Calculated properties

Compound; Symmetry; System; Functional; Result; expt.
AgCrO3; C2/c; -; r2SCAN+U; "density 5.14 g/cm³; energy above competing phases 103 meV/atom"; -
AcIr2P; Cmcm; -; r2SCAN; "density 13.78 g/cm³; energy above competing phases 67 meV/atom; cohesive energy 6.24 eV/atom; states at Fermi level 0.33 per eV per atom"; -
TlC2O2; C2/m; -; r2SCAN; "density 4.37 g/cm³; energy above competing phases 307 meV/atom; cohesive energy 5.23 eV/atom"; -
Ca2Pt2Ge; C2/c; -; r2SCAN; "density 8.57 g/cm³; cohesive energy 4.91 eV/atom; states at Fermi level 0.46 per eV per atom"; -
ThPdBi; P-62m; -; r2SCAN+rVV10; "density 12.07 g/cm³; cohesive energy 5.19 eV/atom; states at Fermi level 0.849 per eV per atom"; -
ZnCoF5; C2/c; treated as non-magnetic; r2SCAN+U; density 4.60 g/cm³; -
CsFeO2; Fd-3m; -; r2SCAN+U; "density 4.71 g/cm³; energy above competing phases 22 meV/atom"; -
LuZr2N2; Immm; -; r2SCAN; "density 8.37 g/cm³; cohesive energy 6.63 eV/atom; states at Fermi level 0.50 per eV per atom"; -
BaTaNbO6; P2/m; -; r2SCAN; "density 6.75 g/cm³; energy above competing phases 1 meV/atom; cohesive energy 6.92 eV/atom"; -
AgReO4; I-42m; -; r2SCAN; "density 6.42 g/cm³; energy above competing phases 48 meV/atom; cohesive energy 5.00 eV/atom"; AgReO4 (I41/a): density = 7.05 g/cm³ (298 K)
YCo2RhSi2; Imma; -; r2SCAN; "density 7.19 g/cm³; energy above competing phases 19 meV/atom; cohesive energy 5.52 eV/atom; states at Fermi level 0.20 per eV per atom"; -
NaLi2Au; Fm-3m; -; r2SCAN; "density 5.46 g/cm³; energy above competing phases 47 meV/atom; cohesive energy 2.21 eV/atom; states at Fermi level 0.30 per eV per atom"; -
Rb2PbF6; P-3m1; -; r2SCAN; "density 5.20 g/cm³; cohesive energy 3.70 eV/atom"; -
Ti2ReB2; P4/mbm; -; r2SCAN; "density 9.07 g/cm³; energy above competing phases -45 meV/atom; cohesive energy 6.76 eV/atom; states at Fermi level 0.21 per eV per atom"; -
ScNi2Si2; I4/mmm; -; PBEsol; "density 5.350 g/cm³; mean distance to the nearest neighbour 2.382 Å; lattice constant a 3.775 Å; lattice constant c 9.517 Å; mean distance from the Sc site to its 16 nearest neighbours 2.973 Å"; a = 3.806, c = 9.579 Å (tetragonal)
Cs2NaCoF6; Fm-3m; no spin; r2SCAN+rVV10; "density 4.95 g/cm³; cohesive energy 4.11 eV/atom"; -